rhombohedral YB in R-3m, rhombohedral / r2SCAN+rVV10 / unit cell volume (hexagonal axes, 12 atoms) 204.8 Å³
triclinic CuPdO<sub>3</sub> in P-1, triclinic / r2SCAN+U / unit cell volume (10 atoms) 105.4 Å³
monoclinic Ta<sub>2</sub>Se<sub>3</sub> in P2<sub>1</sub>/m, monoclinic / r2SCAN / unit cell volume (10 atoms) 203.5 Å³
orthorhombic K<sub>2</sub>PtTe<sub>2</sub> in Cmc2<sub>1</sub>, orthorhombic / r2SCAN+rVV10 / unit cell volume (20 atoms) 652.6 Å³
tetragonal Pt<sub>5</sub>Al in P4/mmm, tetragonal / r2SCAN / volume of the unit cell 89.59 Å³ / number of formula units Z 1
Bi2SeS2 in Pnma / HSE06+D3 / unit-cell volume 491.0 Å³ / number of atoms in the cell 20 / volume per atom 24.55 Å³
SrMg2N2 in P-3m1 / PET-OMAD-S (machine-learned potential) / volume of the conventional unit cell (Z = 1) 71.23 Å³
tetragonal MgCu<sub>2</sub>HfSe<sub>4</sub> in I-4, tetragonal / PBEsol / cell volume V 372.9 Å³ / number of formula units Z 2
rhombohedral Ti<sub>2</sub>CrMo<sub>3</sub> in R-3m, rhombohedral / OFR2 / unit cell volume (hexagonal axes) 282.3 Å³ / number of formula units Z 3
B2 ZnY in Pm-3m, cubic / PBE / unit cell volume 46.12 Å³ / number of formula units Z 1
KNbCl6 in I-4 / r2SCAN+rVV10 / unit cell volume 457.8 Å³ / number of formula units Z 2 / volume per atom 28.61 Å³
trigonal In<sub>3</sub>Ga<sub>3</sub>P<sub>4</sub>As<sub>2</sub> in P3m1, trigonal / PBEsol / unit cell volume (Z = 1) 282.8 Å³